DFT results

When TaRuIrCo in Pmmm is calculated with r2SCAN, the unit cell volume is 55.00 Å³ and the number of atoms in the cell is 4.

When CdPb2SnTe4 in P2/m is calculated with PET-MAD-S 1.6 (machine-learned potential), the cell volume (8 atoms) is 261.1 Å³.

We ran r2SCAN on IrCd4 in Im-3m and found that its unit cell volume (Z = 2) is 240.6 Å³.

We ran HSE06+D3 on C6FI2N3O6 in C2 and found that its cell volume (36 atoms) is 615.2 Å³.

We ran PET-OMAD-S (machine-learned potential) on AlB2-type tantalum diboride and found that its cell volume is 27.10 Å³ and its number of formula units Z is 1.

When ZnTiNb2O8 in P2 is calculated with r2SCAN, the unit-cell volume is 132.6 Å³ and the number of formula units Z is 1.

We ran HSE06+D3(BJ) on HgSbS3 in Cmc21 and found that its unit cell volume is 447.4 Å³ and its number of atoms in the cell is 20.

When Ga3AsP2 in Cc is calculated with PET-MAD-S 1.6 (machine-learned potential), the unit cell volume is 505.0 Å³, the number of formula units Z is 4 and the volume per atom is 21.04 Å³.

We ran HSE06 on CaHfSi2O7 in C2 and found that its unit cell volume is 271.7 Å³ and its number of formula units Z is 2.

We ran r2SCAN+rVV10+SOC on CCl3F3Ge in C2/m and found that its unit-cell volume (Z = 4) is 671.5 Å³ and its volume per atom is 20.98 Å³.

When Sr3PbO4 in Amm2 is calculated with r2SCAN+rVV10+SOC, the volume of the unit cell (16 atoms) is 274.6 Å³.

When PbSn5Cl12 in C2/m is calculated with r2SCAN+rVV10, the unit cell volume is 1059 Å³ and the number of formula units Z is 2.